{"formula": "AuFe8Se15", "sg": "No. 1", "xc": "r²SCAN", "volume of the unit cell [Å³]": 470.9, "number of atoms in the cell": 24}
{"formula": "Li2NbO6Ta", "sg": "No. 148", "xc": "MACE-MPA-0+D3(BJ) (machine-learned potential)", "volume of the unit cell (hexagonal axes) [Å³]": 323.3, "number of atoms in the cell": 30}
{"formula": "InGa3Al2P2As4", "sg": "P1", "xc": "LDA", "volume of the conventional unit cell (12 atoms) [Å³]": 266.3}
{"formula": "Al2Pd3Zr3", "sg": "No. 193", "xc": "r²SCAN", "unit cell volume [Å³]": 285.9, "number of formula units Z": 2}
{"formula": "In4LaRhSi2", "sg": "No. 123", "xc": "PET-MAD-S 1.6 (machine-learned potential)", "conventional cell volume [Å³]": 175.1, "number of formula units Z": 1}
{"formula": "Cd3Ce", "sg": "No. 139", "xc": "PET-OMat-S (machine-learned potential)", "unit cell volume [Å³]": 198.2, "number of formula units Z": 2}
{"formula": "AgCaSr", "sg": "No. 12", "xc": "PBEsol", "unit cell volume [Å³]": 402.8, "number of atoms in the cell": 12}
{"formula": "Ge6HfMn6", "sg": "No. 71", "xc": "r²SCAN", "cell volume [Å³]": 367.4, "number of atoms in the cell": 26, "volume per atom [Å³]": 14.13}
{"formula": "CuF9K3Zn2", "sg": "No. 12", "xc": "r2SCAN+U", "unit cell volume (Z = 2) [Å³]": 396.3}
{"formula": "HfIn", "sg": "No. 63", "xc": "r²SCAN", "volume of the unit cell (8 atoms) [Å³]": 174.8, "volume per atom [Å³]": 21.85}
{"formula": "NaLi3H4Se4", "sg": "P2", "xc": "PET-OMAD-S (machine-learned potential)", "unit cell volume (12 atoms) [Å³]": 228.2}
{"formula": "Ge4Y5", "sg": "No. 146", "xc": "r²SCAN", "conventional cell volume (hexagonal axes, 81 atoms) [Å³]": 2051}
{"formula": "AsPSr2Zn", "sg": "No. 36", "xc": "r2SCAN+D4", "volume of the conventional unit cell (20 atoms) [Å³]": 519.8}
{"formula": "C3TaTi2", "sg": "No. 71", "xc": "PBE", "unit cell volume [Å³]": 126.8, "number of atoms in the cell": 12, "volume per atom [Å³]": 10.56}
{"formula": "Zr2Ta2Mn3", "sg": "P6/mmm", "xc": "r²SCAN", "unit cell volume [Å³]": 121.0, "number of atoms in the cell": 7, "volume per atom [Å³]": 17.28}
{"formula": "Ag4SbSn", "sg": "No. 123", "xc": "PBEsol", "unit cell volume (Z = 1) [Å³]": 117.1}